Task: estimate the r2SCAN result for BaAg6Mg2Ge4O12 in No. 12.
Answer: cell volume V 666.5 Å³ and number of atoms in the cell 50

Q: What does PBE give for MgZnO2 in Cmmm?
A: The cell volume V is 204.8 Å³ and the number of formula units Z is 4.

Task: estimate the r2SCAN result for ZrFeB4 in No. 65.
Answer: cell volume V 211.4 Å³ and number of formula units Z 4

Q: What does PBE give for Ni4N in No. 221?
A: The cell volume V (Z = 1) is 52.28 Å³.